Simulation summary

crystal  space group  case  functional  result
Cu7Ag2  I4/mmm  -  r2SCAN meta-GGA  interband ε2 (0.5 eV) 24; interband ε2 (0.75 eV) 12; interband ε2 (1 eV) 4.2; interband ε2 (1.25 eV) 1.9; interband ε2 (1.5 eV) 1.6; interband ε2 (2 eV) 6.3
TlCuHgCl5  C2/c  -  r2SCAN+U+rVV10  mean Bader charge (Tl) 0.79 e; mean Bader charge (Cu) 0.99 e; mean Bader charge (Hg) 0.97 e; mean Bader charge (Cl) -0.55 e
tetragonal HgZnSe2  P-4m2  at 1.5 GPa  DFT (PBEsol)  volume 24.9 Å³/atom
monoclinic AlNbO4  C2/m  Nb on Al's site  DD-RSH-CAM  transition level above valence band (+2/+1) 4.30 eV; transition level below conduction band (+2/+1) 1.93 eV; transition level above valence band (+1/0) 4.70 eV; transition level below conduction band (+1/0) 1.53 eV; transition level above valence band (0/-1) 5.11 eV; transition level below conduction band (0/-1) 1.12 eV